Simulation summary

RbCaMn2Cl8 (space group P-3) by HSE → calculated band gap in one spin channel 6.09 eV
Cs2Pu2Cl7 (space group Cmmm) by HSE → calculated band gap in one spin channel 6.11 eV
V3WO4(PO4)4 (space group P2) by HSE → calculated band gap in one spin channel 3.59 eV
Ni2CrSnO6 (space group R3) by HSE → calculated band gap in one spin channel 5.28 eV